Computed values

r2SCAN+U shifted to the HSE06 gap run on Sr2V(BO3)2 [R-3m] finished: long-wavelength refractive index = 1.80, ε∞ = 3.22, index of refraction at 589 nm = 1.82, optical anisotropy Δn in the long-wavelength limit = 0.080, optical anisotropy Δn (589 nm) = 0.084, Abbe no. = 46